Calculated properties

At the r²SCAN+rVV10 level, CsEu2I5 in No. 14 shows a B/G of 1.90, a longitudinal speed of sound of 2.53 km/s, a transverse sound velocity of 1.41 km/s, an average sound velocity of 1.57 km/s, a T_Debye of 136 K and a theoretical minimum κL of 0.25 W/mK. According to r²SCAN+rVV10, In3BiSe in No. 11 (remark: metallic, and in good metals electrons carry most of the heat) has a B/G of 1.80, a longitudinal speed of sound of 2.64 km/s, a transverse sound velocity of 1.49 km/s, an average sound velocity of 1.66 km/s, a T_Debye of 159 K and a theoretical minimum κL of 0.32 W/mK. At the r²SCAN level, Li2Ga2GeS6 in No. 43 shows a B/G of 1.81, a longitudinal speed of sound of 4.49 km/s, a transverse sound velocity of 2.53 km/s, an average sound velocity of 2.81 km/s, a T_Debye of 300 K and a theoretical minimum κL of 0.68 W/mK. At the r²SCAN level, Ba3SrCa in Cmcm (remark: metallic, and in good metals electrons carry most of the heat) shows a B/G of 1.89, a longitudinal speed of sound of 2.32 km/s, a transverse sound velocity of 1.29 km/s, an average sound velocity of 1.44 km/s, a T_Debye of 110 K and a theoretical minimum κL of 0.18 W/mK. According to r²SCAN+U, MgZn2Mn3O8 in P1 has a B/G of 2.26, a longitudinal speed of sound of 6.80 km/s, a transverse sound velocity of 3.59 km/s, an average sound velocity of 4.01 km/s, a T_Debye of 547 K and a theoretical minimum κL of 1.6 W/mK. According to r²SCAN+rVV10, Mg3(PO4)2·8H2O in C2/c has a B/G of 2.06, a longitudinal speed of sound of 6.33 km/s, a transverse sound velocity of 3.43 km/s, an average sound velocity of 3.83 km/s, a T_Debye of 565 K and a theoretical minimum κL of 1.8 W/mK. According to r²SCAN, Ti8TaBi2 in No. 12 (remark: metallic, and in good metals electrons carry most of the heat) has a B/G of 2.05, a longitudinal speed of sound of 4.80 km/s, a transverse sound velocity of 2.61 km/s, an average sound velocity of 2.92 km/s, a T_Debye of 328 K and a theoretical minimum κL of 0.80 W/mK. At the r²SCAN+rVV10 level, Ba6Nb5S17 in No. 1 shows a B/G of 2.99, a longitudinal speed of sound of 3.84 km/s, a transverse sound velocity of 1.85 km/s, an average sound velocity of 2.08 km/s, a T_Debye of 213 K and a theoretical minimum κL of 0.50 W/mK. At the r²SCAN level, Zr5IrZn4 in No. 123 (remark: metallic, and in good metals electrons carry most of the heat) shows a B/G of 3.05, a longitudinal speed of sound of 4.70 km/s, a transverse sound velocity of 2.24 km/s, an average sound velocity of 2.52 km/s, a T_Debye of 286 K and a theoretical minimum κL of 0.74 W/mK. According to r²SCAN, ScFe10Si2 in No. 71 (remark: metallic, and in good metals electrons carry most of the heat) has a B/G of 1.71, a longitudinal speed of sound of 6.26 km/s, a transverse sound velocity of 3.59 km/s, an average sound velocity of 3.99 km/s, a T_Debye of 512 K and a theoretical minimum κL of 1.4 W/mK. According to r²SCAN, Cu5Sc5O13 in No. 1 has a B/G of 2.40, a longitudinal speed of sound of 7.06 km/s, a transverse sound velocity of 3.66 km/s, an average sound velocity of 4.09 km/s, a T_Debye of 539 K and a theoretical minimum κL of 1.6 W/mK. At the r²SCAN level, SrAuZn3 in No. 107 (remark: metallic, and in good metals electrons carry most of the heat) shows a B/G of 3.91, a longitudinal speed of sound of 3.33 km/s, a transverse sound velocity of 1.46 km/s, an average sound velocity of 1.65 km/s, a T_Debye of 179 K and a theoretical minimum κL of 0.46 W/mK. According to r²SCAN, potassium orthogermanate (K4GeO4) in No. 2 has a B/G of 2.90, a longitudinal speed of sound of 4.48 km/s, a transverse sound velocity of 2.18 km/s, an average sound velocity of 2.45 km/s, a T_Debye of 276 K and a theoretical minimum κL of 0.71 W/mK. According to r²SCAN+U, CsMnGa2(PO4)3·2H2O in No. 15 has a B/G of 2.27, a longitudinal speed of sound of 5.83 km/s, a transverse sound velocity of 3.07 km/s, an average sound velocity of 3.44 km/s, a T_Debye of 449 K and a theoretical minimum κL of 1.3 W/mK. At the r²SCAN level, CrPTe in P213 shows a B/G of 1.36, a longitudinal speed of sound of 5.36 km/s, a transverse sound velocity of 3.27 km/s, an average sound velocity of 3.61 km/s, a T_Debye of 394 K and a theoretical minimum κL of 0.89 W/mK. According to r²SCAN, LiPd2Sn in Fm-3m (remark: metallic, and in good metals electrons carry most of the heat) has a B/G of 4.40, a longitudinal speed of sound of 4.17 km/s, a transverse sound velocity of 1.74 km/s, an average sound velocity of 1.97 km/s, a T_Debye of 235 K and a theoretical minimum κL of 0.68 W/mK. According to r²SCAN, EuZnSi in No. 194 (remark: metallic, and in good metals electrons carry most of the heat) has a B/G of 1.23, a longitudinal speed of sound of 4.48 km/s, a transverse sound velocity of 2.80 km/s, an average sound velocity of 3.08 km/s, a T_Debye of 327 K and a theoretical minimum κL of 0.71 W/mK. At the r²SCAN level, VMoIr6 in No. 187 (remark: metallic, and in good metals electrons carry most of the heat) shows a B/G of 1.73, a longitudinal speed of sound of 5.75 km/s, a transverse sound velocity of 3.29 km/s, an average sound velocity of 3.65 km/s, a T_Debye of 450 K and a theoretical minimum κL of 1.2 W/mK. At the r²SCAN level, CrFe5 in No. 12 (remark: metallic, and in good metals electrons carry most of the heat) shows a B/G of 1.81, a longitudinal speed of sound of 5.86 km/s, a transverse sound velocity of 3.31 km/s, an average sound velocity of 3.68 km/s, a T_Debye of 480 K and a theoretical minimum κL of 1.3 W/mK. According to r²SCAN, MnCu5Al6 in Immm (remark: metallic, and in good metals electrons carry most of the heat) has a B/G of 2.09, a longitudinal speed of sound of 6.09 km/s, a transverse sound velocity of 3.29 km/s, an average sound velocity of 3.67 km/s, a T_Debye of 466 K and a theoretical minimum κL of 1.3 W/mK. According to r²SCAN, YMnFeP2 in No. 119 (remark: metallic, and in good metals electrons carry most of the heat) has a B/G of 1.29, a longitudinal speed of sound of 5.62 km/s, a transverse sound velocity of 3.47 km/s, an average sound velocity of 3.83 km/s, a T_Debye of 464 K and a theoretical minimum κL of 1.2 W/mK. At the r²SCAN level, Ti3CuN in No. 221 (remark: metallic, and in good metals electrons carry most of the heat) shows a B/G of 1.65, a longitudinal speed of sound of 7.75 km/s, a transverse sound velocity of 4.49 km/s, an average sound velocity of 4.98 km/s, a T_Debye of 625 K and a theoretical minimum κL of 1.7 W/mK. At the r²SCAN level, Co2NiPdN in No. 123 (remark: metallic, and in good metals electrons carry most of the heat) shows a B/G of 2.54, a longitudinal speed of sound of 6.00 km/s, a transverse sound velocity of 3.05 km/s, an average sound velocity of 3.42 km/s, a T_Debye of 460 K and a theoretical minimum κL of 1.4 W/mK. According to r²SCAN+rVV10, BiTe2Br4 in No. 2 has a B/G of 3.32, a longitudinal speed of sound of 2.13 km/s, a transverse sound velocity of 0.99 km/s, an average sound velocity of 1.11 km/s, a T_Debye of 101 K and a theoretical minimum κL of 0.21 W/mK. According to r²SCAN+rVV10, CaSn4Se5 in No. 71 has a B/G of 1.72, a longitudinal speed of sound of 4.10 km/s, a transverse sound velocity of 2.34 km/s, an average sound velocity of 2.60 km/s, a T_Debye of 259 K and a theoretical minimum κL of 0.54 W/mK. At the r²SCAN level, GaSi64 in No. 215 (remark: metallic, and in good metals electrons carry most of the heat) shows a B/G of 1.73, a longitudinal speed of sound of 8.42 km/s, a transverse sound velocity of 4.82 km/s, an average sound velocity of 5.35 km/s, a T_Debye of 587 K and a theoretical minimum κL of 1.4 W/mK. According to r²SCAN, Ba2ZrRuO6 in No. 225 has a B/G of 1.90, a longitudinal speed of sound of 6.59 km/s, a transverse sound velocity of 3.67 km/s, an average sound velocity of 4.08 km/s, a T_Debye of 507 K and a theoretical minimum κL of 1.3 W/mK. At the r²SCAN level, Sc6CoPt5 in No. 65 (remark: metallic, and in good metals electrons carry most of the heat) shows a B/G of 2.73, a longitudinal speed of sound of 4.51 km/s, a transverse sound velocity of 2.24 km/s, an average sound velocity of 2.51 km/s, a T_Debye of 288 K and a theoretical minimum κL of 0.74 W/mK. At the r²SCAN level, TiPdPtCu in No. 119 (remark: metallic, and in good metals electrons carry most of the heat) shows a B/G of 2.40, a longitudinal speed of sound of 5.15 km/s, a transverse sound velocity of 2.66 km/s, an average sound velocity of 2.98 km/s, a T_Debye of 367 K and a theoretical minimum κL of 1.0 W/mK. At the r²SCAN+rVV10 level, Ba2AuP in No. 160 shows a B/G of 2.05, a longitudinal speed of sound of 2.89 km/s, a transverse sound velocity of 1.57 km/s, an average sound velocity of 1.75 km/s, a T_Debye of 158 K and a theoretical minimum κL of 0.31 W/mK. At the r²SCAN level, Ba3Si4P6 in No. 11 shows a B/G of 1.60, a longitudinal speed of sound of 5.22 km/s, a transverse sound velocity of 3.04 km/s, an average sound velocity of 3.38 km/s, a T_Debye of 347 K and a theoretical minimum κL of 0.75 W/mK. At the r²SCAN level, Ti2MnCoRh2Ga2 in P-4m2 (remark: metallic, and in good metals electrons carry most of the heat) shows a B/G of 2.39, a longitudinal speed of sound of 5.51 km/s, a transverse sound velocity of 2.85 km/s, an average sound velocity of 3.20 km/s, a T_Debye of 397 K and a theoretical minimum κL of 1.1 W/mK.